Simulation summary

At the DFT-r2SCAN level, MoZnSr₂O₆ in I4/m shows a unit cell volume (Z = 2) of 248.2 Å³ and a volume per atom of 12.41 Å³. At the DFT-r2SCAN level, BiY₂ in I4/mmm shows a unit cell volume of 357.5 Å³ and a number of atoms in the cell of 12. At the vdW-DF3-opt2 level, LiHTe in P2₁/m shows a unit cell volume (6 atoms) of 117.6 Å³ and a volume per atom of 19.61 Å³. According to DFT-PBEsol, TiSi2O6 in C2 has a unit cell volume (18 atoms) of 264.3 Å³. At the DFT-r2SCAN level, Ni₂CoGe₂ in C2/m shows a unit cell volume (Z = 32) of 2045 Å³ and a volume per atom of 12.78 Å³. According to DFT-r2SCAN, Cu2ZnSnS2Se2 in P1 has a unit cell volume (8 atoms) of 171.1 Å³. According to AM05, ScMgGe₂ in P4/mmm has a unit cell volume of 73.21 Å³ and a number of atoms in the cell of 4. At the DFT-r2SCAN level, NiZnO₂ in Pmmm shows a unit cell volume (Z = 1) of 37.45 Å³ and a volume per atom of 9.361 Å³. According to PET-OMat-S (machine-learned potential), BaTl2Se4 in Cccm has a unit cell volume of 952.3 Å³, a number of atoms in the cell of 28 and a volume per atom of 34.01 Å³. At the PBEsol+D3(BJ) level, ZnRbCsSe in F4̄3m shows a unit cell volume of 519.9 Å³, a number of formula units Z of 4 and a volume per atom of 32.49 Å³. At the DFT-PBE level, NbLi₃Te₂S₂ in Cmm2 shows a unit cell volume of 512.2 Å³ and a number of formula units Z of 2. According to DFT-r2SCAN, ZrHf₅N₂ in C2 has a unit cell volume (16 atoms) of 278.3 Å³ and a volume per atom of 17.39 Å³. At the rSCAN level, TiP in Fm3̄m shows a unit cell volume (8 atoms) of 123.2 Å³. According to MACE-MPA-0 (machine-learned potential), CsO₃Cl in R3m has a unit cell volume (hexagonal axes) of 325.9 Å³ and a number of atoms in the cell of 15. At the OFR2 level, BaAuNaSe₂ in P2/c shows a unit cell volume (10 atoms) of 288.0 Å³ and a volume per atom of 28.80 Å³. At the PBE+D3 level, S in P3₁21 shows a unit cell volume (3 atoms) of 81.20 Å³. According to DFT-r2SCAN, FeCsH₃ in Pm3̄m has a unit cell volume (Z = 1) of 69.60 Å³ and a volume per atom of 13.92 Å³. At the r2SCAN+D3(BJ) level, SnMoVTiS₈ in P2/m shows a unit cell volume of 235.7 Å³, a number of atoms in the cell of 12 and a volume per atom of 19.64 Å³. At the r2SCAN+rVV10 level, Bi₂OS₂ in P4/nmm shows a unit cell volume of 216.8 Å³, a number of atoms in the cell of 10 and a volume per atom of 21.68 Å³. According to GFN1-xTB (tight binding), Al₄PAs₂Sb in R3m has a unit cell volume (hexagonal axes) of 536.1 Å³ and a number of formula units Z of 3. According to DFT-PBE, B2 RuHf has a unit cell volume of 33.98 Å³ and a number of atoms in the cell of 2. At the SevenNet-l3i5 (machine-learned potential) level, LaAcRb₂Se₄ in P2/m shows a unit cell volume (Z = 1) of 288.0 Å³. According to DFT-r2SCAN, CsHSeO₃ in P1̄ has a unit cell volume of 215.2 Å³, a number of formula units Z of 2 and a volume per atom of 17.93 Å³. At the r2SCAN+rVV10 level, VCrSe₄ in P2/m shows a unit cell volume (6 atoms) of 123.1 Å³ and a volume per atom of 20.51 Å³. According to MACE-MPA-0 (machine-learned potential), AlPdAg₇ in Imm2 has a unit cell volume (Z = 2) of 311.9 Å³. According to DFT-HSE06, CaZnCdGaAl in C2 has a unit cell volume of 210.7 Å³ and a number of formula units Z of 2. At the DFT-r2SCAN level, Hg₂Mg₄O₃ in P3̄m1 shows a unit cell volume (Z = 1) of 117.6 Å³. At the DFT-r2SCAN level, Al₂Ga₂InP₃Sb₂ in Cm shows a unit cell volume (20 atoms) of 489.5 Å³. At the DFT-PBEsol level, AlCuS₂ in P6₃/mmc shows a unit cell volume (Z = 2) of 146.0 Å³ and a volume per atom of 18.24 Å³. At the PET-OMat-S (machine-learned potential) level, Al₃AgNiPt in P3m1 shows a unit cell volume of 89.30 Å³ and a number of atoms in the cell of 6. According to DFT (LDA), Zr₃LuN₄ in Pm3̄m has a unit cell volume (8 atoms) of 94.08 Å³. According to PET-OMat-S (machine-learned potential), CoLaSiP in P4/nmm has a unit cell volume (Z = 2) of 150.6 Å³ and a volume per atom of 18.83 Å³.